Calculated properties

compound & space group & system & functional & remark & result \\
\hline
amorphous SiO2 & - & Br on O's site & HSE06 & this method missed its lab check; a learned potential made the glass; HSE06 spreads holes too much in silica; only 2 of 6 sites gave a value & standard deviation over sites of the vertical charge transition level above the VBM, charge -1 to 0 0.17 eV \\
HgBeSe$_2$ & I$\bar{4}$2d & mercury vacancy defect (Vac$_\text{Hg}$), at the allowed chemical potentials that minimize its formation energy & r2SCAN with HSE06 band edges & - & formation energy at the VBM for charge state +2 0.97 eV; formation energy at the VBM for charge state +1 2.08 eV; formation energy at the VBM for charge state 0 1.71 eV; formation energy at the VBM for charge state -1 2.12 eV; formation energy at the VBM for charge state -2 2.71 eV \\
Ca$_3$AlP$_3$ & Pnma & - & r2SCAN shifted to the HSE06 gap & - & n(0) 2.77; optical dielectric constant 7.70; refractive index n (λ = 589 nm) 3.15; long-wavelength birefringence 0.023; optical anisotropy Δn (589 nm) 0.062; optical absorption edge at 1 μm⁻¹ (direct transitions only) 2.15 eV \\
PdPtAs4 & P21/c & - & LDA & - & enthalpy of formation -0.46 eV per atom \\
CsLiCdF4 & P21/m & - & r2SCAN & - & effective electron mass at 7° to the ab-plane normal 0.67 m_e; electron effective mass perpendicular to that direction 0.56 m_e \\
RbCsI$_2$S$_6$ & Pm & - & LAK & - & CBM effective mass 0.55 m_e \\
CaAg$_4$Au$_4$ & I4/mmm & - & r2SCAN & - & real part of the dielectric function at 633 nm -14; imaginary part of the dielectric function at 633 nm 10 \\
GdNiSn & Pnma & - & r2SCAN & - & abs(C$_Q$) for Ni 8.97 MHz; highest-frequency Ni NQR line 5.08 MHz; principal component of the electric field gradient at the tin site 9.52 ×10²¹ V/m²; Sn quadrupolar asymmetry parameter η$_Q$ 0.03 \\
Li2SrGeSe4 & I-42m & at 1 GPa & SCAN & - & atomic volume 23.6 Å^3/atom \\
Sc4In2AlN7 & Cm & neutral Sc vacancy (site 1 of 4), 42-atom cell & PBEsol & doubtful: the cell isn't fully relaxed & total spin moment per cell 0.000 μ_B; maximum atom-resolved spin moment 0.000 μ_B \\
Eu$_3$Rh$_4$Pb$_{13}$ & Pm$\bar{3}$n & - & r2SCAN & - & μ$_{0M}$ 0.16 T; spin polarization of the density of states at the Fermi level 6 % \\
LaPt$_2$Al & R$\bar{3}$m & - & r2SCAN+SOC & - & D(E) averaged from about 0.2 eV below to about 0.2 eV above E$_F$ 0.507 states/eV per atom; average v$_F$ 5.124 10⁵ m/s \\
Zr$_3$N$_2$ & R$\bar{3}$m & - & HISS & - & lowest optical-branch frequency at the BZ center (negative for an imaginary mode) 120.1 cm-1 \\
NaBa$_2$YTe$_4$ & P2/m & - & HSE06 & - & theoretical VBM–CBM gap 1.52 eV \\
Bi$_3$InS$_6$ & R3m & under biaxial strain of +1.5% in the (0001) plane & r2SCAN+D3(BJ) & - & lowest optical-branch frequency at the BZ center (negative for an imaginary mode) 17.75 cm-1 \\
MgCdGe$_2$As$_4$ & I$\bar{4}$ & - & HSE06 & - & theoretical VBM–CBM gap 1.03 eV \\
LiLuCu$_2$F$_8$ & I422 & - & r2SCAN+U & - & principal component of the electric field gradient at the lithium site 0.03 ×10²¹ V/m²; Li quadrupolar asymmetry parameter η$_Q$ 0.00; abs(C$_Q$) for Li 0.029 MHz; highest-frequency Li NQR line 0.014 MHz; principal component of the electric field gradient at the lutetium site 9.22 ×10²¹ V/m²; Lu quadrupolar asymmetry parameter η$_Q$ 0.00 \\
La2Y3ScO9 & P3m1 & - & MS1 & doubtful: it includes the strain energy of another functional's geometry & enthalpy of formation -3.59 eV per atom \\
Mn$_3$OF$_6$ & P1 & - & r2SCAN+U & - & electron DOS effective mass 6.9 m_e; effective DOS N$_c$ (T = 300 K) 4.6e+20 cm⁻³; energy of the next same-spin conduction band above the lowest conduction band 0.08 eV; E$_{CBM}$(opposite spin) − E$_{CBM}$ 2.49 eV; hole mass 9.0 m_e; density of states effective mass of holes 4.4 m_e \\
Pb$_4$MgTiNb$_2$O$_{12}$ & Pmm2 & - & r2SCAN & - & hole mass along the b-axis 0.35 m_e; hole mass parallel to the c-axis 0.89 m_e; effective hole mass parallel to a 0.95 m_e \\
VFe$_4$Au & F$\bar{4}$3m & niobium substitutional on vanadium (Nb$_\text{V}$), 1-in-4 replacement & LDA & doubtful & D(E) averaged from about 0.4 eV below to about 0.4 eV above E$_F$ 0.824 states/eV per atom; DOS spin polarization near E$_F$ -10.21 %; total spin moment per cell 23.39 μ_B; maximum atom-resolved spin moment 1.684 μ_B \\
CaAu$_2$GeS$_4$ & I222 & - & r2SCAN + spin-orbit coupling & - & SOC-induced valence-band spin splitting 10 meV; spin-splitting coefficient α$_{VB}$ 0.22 eV Å; SOC-induced conduction-band spin splitting 6 meV; spin-splitting parameter α of the conduction band 0.29 eV Å \\
Ti$_2$ON$_2$ & C2/c & - & r2SCAN & - & shear modulus G 109 GPa; Young's modulus E 286 GPa \\
Ba$_2$Au$_6$GaAl & C2/m & - & r2SCAN & - & ρλ along the worst axis 25.2 ×10⁻¹⁶ Ω m² \\
ordered Zr$_2$In$_{0.5}$Al$_{0.5}$ & C2/m & - & r2SCAN & - & wavelength at the reflectance minimum 510 nm; reflectance R(λ$_{dip}$) 50 % \\
BaMgO$_2$ & P3$_1$21 & - & HSE06 & - & theoretical VBM–CBM gap 4.71 eV \\
hexagonal GaN & - & phosphorus substitutional on nitrogen adjacent to a calcium substitutional on gallium (P$_\text{N}$–Ca$_\text{Ga}$) & HSE06 & Ca_Ga–P_N(+5) can rearrange into a lower defect; Ca_Ga–P_N(+5) may not be converged; Ca_Ga–P_N can rearrange into a lower defect & binding energy E$_b$ (Ca$_\text{Ga}^{•}$ + P$_\text{N}^{•}$ + 3 h⁺ ⇌ (Ca$_\text{Ga}$-P$_\text{N}$)$^{•••••}$, energy cost of separating the pair) 2.86 eV \\
Ca4GeS5 & I4 & - & HSE06 & - & theoretical VBM–CBM gap 2.93 eV \\
cubic TmRh3C & Pm-3m & - & r2SCAN & - & reflectance at a wavelength of 450 nm 52 %; reflectance at a wavelength of 550 nm 55 %; reflectance at a wavelength of 633 nm 49 %; reflectance at a wavelength of 650 nm 49 % \\
MgZrPtZn & F$\bar{4}$3m & - & r2SCAN & - & single-crystal elastic constant C11 162 GPa; single-crystal elastic constant C12 111 GPa; single-crystal elastic constant C44 67.5 GPa \\
Co4Ge5 & P-4c2 & double counting: fixed, bands: r2scan, kelvin: 600 & r2SCAN+DMFT at 600 K with a fixed double counting & - & DMFT magnetic-ion character of the band-edge states (lesser of the two edge values, 0 if there is no gap or a broad band defines it) 0.00 % \\
monoclinic ZnB2O4(010) slab & #15 & 2 O termination above Zn and 2 B, from the bulk band edges & r2SCAN & - & surface electron affinity χ 3.02 eV \\